cubic Sc3GaC in #221 / r²SCAN, quasi-harmonic to first order, at constant pressure, with the electrons' part, if any / heat capacity at constant pressure at 300 K by r2SCAN: 108.5 J/(mol K)
tetragonal MgRh2Zn2 in #127 / PBEsol+DMFT / electronic heat capacity coefficient γ: 3.875 mJ/(mol K²)
tetragonal LaAuIn6 in #123 / r2SCAN / energy above hull: 63 meV/atom / cohesive energy: 3.08 eV/atom / states at Fermi level: 0.26 per eV per atom / unenhanced Sommerfeld coefficient: 4.88 mJ/(mol K²) / density: 8.12 g/cm³ / formation energy with spin-orbit coupling: -0.366 eV/atom
FeB in Pnma / PBEsol+DMFT / electronic heat capacity coefficient γ: 22.30 mJ/(mol K²) [experiment: Sommerfeld coefficient = 10.33 mJ/(mol K²)]
trigonal Y2TiAl9 in #164 / PBEsol / mean linear thermal expansion coefficient at 300 K: 13.10 10⁻⁶/K / mean Grüneisen parameter at 300 K: 1.633 / heat capacity at constant pressure at 300 K: 278.0 J/(mol K) / entropy at 298.15 K: 305.3 J/(mol K)
trigonal Gd2CuGa3 in #156 / r2SCAN / energy above hull: 6 meV/atom / cohesive energy: 4.04 eV/atom / states at Fermi level: 0.16 per eV per atom / unenhanced Sommerfeld coefficient: 2.22 mJ/(mol K²) / density: 8.05 g/cm³
tetragonal HfNbCu2Sn4 in #99 / r2SCAN / energy above hull: 56 meV/atom / cohesive energy: 4.31 eV/atom / states at Fermi level: 0.23 per eV per atom / unenhanced Sommerfeld coefficient: 4.32 mJ/(mol K²) / density: 9.45 g/cm³ / formation energy with spin-orbit coupling: -0.101 eV/atom
monoclinic Ba5LaPt4 in #12 / r2SCAN / energy above hull: 37 meV/atom / cohesive energy: 4.51 eV/atom / states at Fermi level: 0.51 per eV per atom / unenhanced Sommerfeld coefficient: 12.0 mJ/(mol K²) / density: 7.03 g/cm³ / formation energy with spin-orbit coupling: -0.769 eV/atom